Computed values

Sc₂MnRu₂Sn intermetallic (P3̄m1); r2SCAN+rVV10 (remark: another spin order may be lower); total spin moment 2.96 μB/formula unit
VPtSSe₃ (P3m1); PBE+D3(BJ) (remark: another spin order may be lower); total spin moment 1.16 μB/formula unit
scandium nitride (Sc₃N₂) (P3̄m1); rev-vdW-DF2; total spin moment 0.00 μB/formula unit
Ba5Co5O14 (P-3m1); r2SCAN+rVV10 (remark: the magnetic order is undecided); total spin moment 11.00 μB/formula unit
RuIn₃ intermetallic (P4₂/mnm); HSE06+D3; total spin moment 0.00 μB/formula unit
bismuth scandium bromide (BiScBr₆) (R3̄); r2SCAN+rVV10; total spin moment 0.00 μB/formula unit
barium lead fluoride (BaPbF₄) (P4/nmm); r2SCAN+rVV10; total spin moment 0.00 μB/formula unit
Rh4Zn3Ge (P4/mmm); r²SCAN; total spin moment 0.00 μB/formula unit
Ge₂Si (Cmcm); r²SCAN; total spin moment 0.00 μB/formula unit
CrSn(PO₄)₂ (P2₁/m); r2SCAN+U; total spin moment 0.00 μB/formula unit
Ca2SiB7 (Pnma); r²SCAN; total spin moment 0.00 μB/formula unit
Ti₂BC (C2/m); r²SCAN (remark: the magnetic order is undecided); total spin moment 0.00 μB/formula unit
Ag3AsS4 (Pmn21); r²SCAN; total spin moment 0.00 μB/formula unit
potassium lithium platinum oxide (KLi₆PtO₆) (R3̄m); r²SCAN; total spin moment 1.00 μB/formula unit
ZrMoTiTe6 (R3); LDA; total spin moment 0.00 μB/formula unit
barium silver vanadium telluride (BaAgVTe₃) (P2₁/m); r²SCAN; total spin moment 2.03 μB/formula unit
Na4Ni2Mn3O10 (C2); GGA-PBE; total spin moment 5.00 μB/formula unit
CaGd₂Ni₂Sn₇ intermetallic (Cmmm); r²SCAN; total spin moment 0.00 μB/formula unit
magnesium iron oxide (MgFeO₂) (I4₁/amd); GGA-PBEsol (remark: other calculations of this phase find no net moment); total spin moment 3.97 μB/formula unit
zinc hafnium molybdenum oxide (Zn₁₆Hf₁₅MoO₄₈) (P1); r²SCAN (remark: the magnetic order is undecided); total spin moment 2.00 μB/formula unit
Ti₃Sn intermetallic (Cmcm); r²SCAN; total spin moment 0.00 μB/formula unit
SrMnSbF (P4/nmm); r²SCAN; total spin moment 0.00 μB/formula unit
Ca15PbHfO3(SeO3)15 (P1); GGA-PBEsol; total spin moment 0.00 μB/formula unit
La2InGaO6 (P21/c); r²SCAN; total spin moment 0.00 μB/formula unit
Rh₂CoNiAl₄ intermetallic (P4/mmm); GGA-PBE; total spin moment 0.28 μB/formula unit
CuAgSe₄O₁₀ (P1̄); vdW-DF2; total spin moment 0.00 μB/formula unit
magnesium titanium niobium nitride (Mg₂Ti₂NbN₅) (Pnma); r²SCAN; total spin moment 0.00 μB/formula unit
In₂(NH₂)S₂F (C2/m); HSE06+D3; total spin moment 0.00 μB/formula unit
neptunium triiodide (NpI₃) (P6₃/m); MS0 (remark: another spin order may be lower); total spin moment 4.0 μB/formula unit
Cs2ScU3O12 (R-3m); r²SCAN; total spin moment 0.00 μB/formula unit
LiAlGeSe₄ (I4̄); r2SCAN+rVV10; total spin moment 0.00 μB/formula unit
strontium magnesium indium nitride (Sr₂MgIn₂N₄) (P4/mmm); r²SCAN; total spin moment 0.00 μB/formula unit